First-principles data

DFT-PBE predicts that Cs2PtTe2 (space group Immm) has an E_form of -0.83 eV atom⁻¹.

DFT-r2SCAN predicts that Li3Zr4As5 (space group P-3m1) has a volumetric mass density of 5.87 g/cm³, an energy relative to the most stable decomposition products of 69 meV/atom, an energy of cohesion of 4.58 eV atom⁻¹ and a DOS(E_F) of 0.28 per eV per atom.

DFT-r2SCAN predicts that CaTa2O6 (space group Pmmn) has a net magnetic moment μ of 0.00 μ_B/atom.

r²SCAN+rVV10 gives La4PoO4Se (space group P4/mmm) a volumetric mass density of 6.97 g/cm³, an energy relative to the most stable decomposition products of 7 meV/atom and an energy of cohesion of 6.67 eV atom⁻¹.